WC predicts that LaSc2AlN4 (Pmmm, #47) (cell parameters taken from YSc2AlN4) has a density of states within about 0.2 eV of the Fermi level of 0.165 states/eV per atom.
r2SCAN gives Zr2CoRuSi2 (C2/m, #12) a density of states within about 0.2 eV of the Fermi level of 0.496 states/eV per atom, a shear modulus (Hill average) of 106.9 GPa, a Young's modulus (Hill average) of 270.1 GPa, a Poisson's ratio (Hill average) of 0.264, a longitudinal speed of sound in a polycrystal of 6.814 km/s and a transverse speed of sound in a polycrystal of 3.862 km/s.
PBEsol predicts that Mg3Au2Cu (Cmmm, #65) has a density of states within about 0.2 eV of the Fermi level of 0.271 states/eV per atom.
PBEsol predicts that Ti2VSi3 (Amm2, #38) (at 4 GPa) has a density of states within about 0.2 eV of the Fermi level of 0.628 states/eV per atom.